Computed values

formula, symmetry, functional, remark, result, expt.
Fe1 Ga1 Mn4, C2/m, DFT-r2SCAN, -, resistivity times mean free path along worst axis 115 ×10⁻¹⁶ Ω m², -
Al5PAsSb3, Imm2, N12, -, electron effective mass 0.28 electron masses, -
rock-salt hafnium(III) nitride, Fm-3m, DFT-r2SCAN, -, density 13.86 g/cm³; energy above competing phases 37 meV/atom; states at Fermi level 0.30 per eV per atom, density = 14 g/cm³ (theoretical density)
In1 Te2, C2/m, DFT-HSE06, -, theoretical layer band gap 0.37 eV, -
Cu1 Hf1 S3 Tl1, Cmcm, the Bethe-Salpeter equation for an X-ray absorption spectrum (on r2SCAN's bands), at one of S's 2 sites, cross-section at the first peak of the S K edge by the Bethe-Salpeter equation 0.17 Mb, -
Ca5 Ge1 P2, Cmce, DFT-r2SCAN, -, density 2.54 g/cm³; energy above competing phases 62 meV/atom; cohesive energy 3.68 eV/atom, -
C1 Gd3 I3, P21/m, DFT-HSE06, -, theoretical least direct gap 0.26 eV; theoretical band gap with spin-orbit coupling 0.23 eV, -
Co1 Fe1 In2 Ir2 Ti2, P-4m2, DFT-r2SCAN, -, states at the Fermi level per eV per atom of its element (Ti 3d) 0.39; states at the Fermi level per eV per atom of its element (Fe 3d) 1.33; states at the Fermi level per eV per atom of its element (Co 3d) 0.30; states at the Fermi level per eV per atom of its element (Ir 5d) 0.30; states at the Fermi level per eV per atom of its element (In 5s) 0.023; states at the Fermi level per eV per atom of its element (In 5p) 0.17, -